| Crystal | Symmetry | Method | Incompressibility [GPa] |
|---|---|---|---|
| Ba3Pt4Bi4 | Immm | r2SCAN+rVV10 | 69 |
| rhombohedral CoLaNi₂ | R3̄m | r²SCAN | 98 |
| Sc2SbSe | P4/mmm | r²SCAN | 77 |
| Ta3VMn8 | P3m1 | r²SCAN | 125 |